DFT (PBEsol) run on Ni4GeSi3 [R3] finished: elastic modulus C33 = 261.2 GPa, elastic modulus C44 = 36.23 GPa, ν_VRH = 0.381, polycrystalline longitudinal sound velocity = 5.936 km s⁻¹, S-wave velocity of the polycrystalline material = 2.600 km s⁻¹, θ_D from elastic constants = 386.8 K
DFT (PBEsol) run on alpha-quartz GeO2 [P3221] finished: lattice constant a = 4.987 Å, lattice parameter c = 5.691 Å, volumetric mass density = 4.253 g/cm³; vs measured: a = 4.99, c = 5.65 Å (α, quartz type (C8)), density = 4.28 g/cm³ (hexagonal quartz-like)
DFT (PBEsol) run on Mo3Ti [P2/m, no. 10] finished: electronic DOS in a window of about ±0.2 eV centered on the Fermi energy = 0.795 states/eV per atom, Fermi velocity averaged over the Fermi surface = 4.673 10⁵ m/s, G_H = 89.67 GPa, VRH-averaged elastic modulus E = 238.7 GPa, unscreened plasma energy averaged over polarisation directions = 6.603 eV, (ρλ)_avg over directions = 7.170 10⁻¹⁶ Ω m²
DFT (r2SCAN) run on calcium metagermanate (CaGeO3) [R-3c, no. 167] finished: volumetric mass density = 5.15 g/cm³, cohesive energy of the solid = 5.36 eV/atom; vs measured: CaGeO3 (perovskite, Pnma): density = 5.17 g/cm³